Calculated properties

When intermetallic Co2PdFe9 [P4/mmm, no. 123] is calculated with SevenNet-0 (machine-learned potential), the unit cell volume is 144.8 Å³, the number of atoms in the cell is 12 and the volume per atom is 12.07 Å³.

When intermetallic RuCoAl2 [P4/mmm, no. 123] is calculated with r2SCAN, the conventional cell volume is 49.36 Å³ and the number of formula units Z is 1.

When the mercury bismuth arsenide HgBiAs [P3m1, no. 156] is calculated with r2SCAN+rVV10, the volume of the conventional unit cell (Z = 1) is 82.17 Å³.

When the scandium cadmium indium oxide ScCdInO4 [R3m, no. 160] is calculated with PBE, the unit cell volume (hexagonal axes, Z = 3) is 299.0 Å³ and the volume per atom is 14.24 Å³.